Simulation summary

CsZrPS<sub>5</sub> (P-1) was studied in r2SCAN+rVV10, where its unit cell volume equals 441.3 Å³ and its number of atoms in the cell equals 16.

TiCuRhGa (F-43m) was studied in SOGGA, where its unit cell volume equals 216.1 Å³ and its number of atoms in the cell equals 16.

Within MACE-MPA-0 (machine-learned potential), Li<sub>2</sub>ZrMoO<sub>4</sub> (P-6m2) is found to have a unit-cell volume (Z = 1) of 86.14 Å³.

Within RPBE, CuNb (Pm-3m) is found to have a unit cell volume of 31.21 Å³ and a number of atoms in the cell of 2.

Within MACE-MPA-0 (machine-learned potential), InSi<sub>2</sub>N (P6<sub>3</sub>/mmc) (remark: doubtful: it relaxed to a cell whose proportions differ from the given one's by over 8%) is found to have a cell volume V (8 atoms) of 140.8 Å³.

TiGe2 (I4/mmm) was studied in SOGGA11, where its unit-cell volume equals 101.9 Å³, its number of atoms in the cell equals 6 and its volume per atom equals 16.99 Å³.

β2-ThNa2F6 was studied in r²SCAN, where its unit-cell volume (9 atoms) equals 117.5 Å³ and its volume per atom equals 13.06 Å³.

LuYO<sub>3</sub> (P3m1) was studied in SCAN, where its conventional cell volume (Z = 1) equals 65.21 Å³ and its volume per atom equals 13.04 Å³.

Hf<sub>2</sub>TiN<sub>2</sub> (C2/m) was studied in r²SCAN, where its unit cell volume equals 260.0 Å³ and its number of atoms in the cell equals 20.

Within r²SCAN, Y5Sc4Mg (P2/m) is found to have a unit-cell volume of 580.0 Å³ and a number of formula units Z of 2.

Within rev-vdW-DF2, Sn<sub>2</sub>Te (P6<sub>3</sub>/mmc) is found to have a volume of the unit cell (Z = 2) of 193.4 Å³ and a volume per atom of 32.23 Å³.

Within r²SCAN, Y<sub>2</sub>AuGa<sub>8</sub> (P4/mmm) is found to have a unit-cell volume of 211.0 Å³ and a number of atoms in the cell of 11.